Formula & Space group & Functional & Result \\
\hline
In3Ga2P3As2 & No. 44 & PET-MAD-S 1.6 (machine-learned potential) & cell volume 489.0 Å³; number of formula units Z 2 \\
ZnY3N & Pmmm & r2SCAN+SOC & unit cell volume (5 atoms) 108.4 Å³ \\
NiCo2Si2 (nickel cobalt silicide) & No. 156 & DFT-LDA & cell volume V (5 atoms) 56.47 Å³ \\
YScNb2O8 (yttrium scandium niobium oxide) & No. 1 & GGA-PBE & unit cell volume (Z = 1) 140.9 Å³ \\
Ca2Cu2Te3 (calcium copper telluride) & No. 2 & r²SCAN & conventional cell volume (42 atoms) 1137 Å³ \\
intermetallic Ca3Ag4Pb2 & No. 187 & r²SCAN & volume of the conventional unit cell 224.1 Å³; number of formula units Z 1 \\
LiO8 & P-1 & HSE06+D3(BJ) & unit cell volume (9 atoms) 93.53 Å³; volume per atom 10.39 Å³ \\
CdInGeAsSeCl2 & No. 164 & r²SCAN & cell volume 384.6 Å³; number of atoms in the cell 14; volume per atom 27.47 Å³ \\